Computed values

- Mn3Ge5 [P-4n2], (001) surface, ending in half a plane of MnGe2 over Mn: r²SCAN work function 4.34 eV
- BiZr [Cmcm], (010) face: r2SCAN+D4 work function 4.33 eV
- Au2Hf [I4/mmm], (001) face: r²SCAN work function 5.28 eV
- Mg6La2Ge3, (10-10) film, about 7 Å thick (on the ordered crystal's own axes), with Sn for the outermost Ge: optB86b-vdW work function 3.94 eV
- TiNbTc2 [Fm-3m], (110) surface: r2SCAN+rVV10 work function 4.60 eV
- α-elemental boron, (10-11) face, B-terminated, with B and 2 B beneath: r²SCAN work function 4.72 eV [measured: B (amorphous): work function 4.45 eV]
- Cu2LaSb2 [P4/nmm], (101) face: r2SCAN+rVV10 work function 3.23 eV
- Y2Al3Si2 [C2/m], (001) surface, ending in half a plane of Al over Al and Y: r²SCAN work function 4.41 eV
- VScO3 [R-3], (11-20) face, t_film = 7.7 Å: r²SCAN work function 3.69 eV
- Th4Ge3N2 [C2/m], (20-3) face: r2SCAN+rVV10 work function 3.68 eV
- TaNb2Si2 [P4/mbm], (101) surface, 12.3 Å film: r²SCAN work function 3.87 eV
- kotulskite (palladium monotelluride) [P63/mmc], (11-20) face, t_film = 6.2 Å: HSE06 (remark: doubtful) work function 4.81 eV